DFT results

When Y7NiPd2H (space group Cmc21) is calculated with r²SCAN, the formation enthalpy is -0.47 eV/atom.
When BaCo6Ga12 (space group R-3m, #166) is calculated with r²SCAN, the formation enthalpy is -0.19 eV/atom.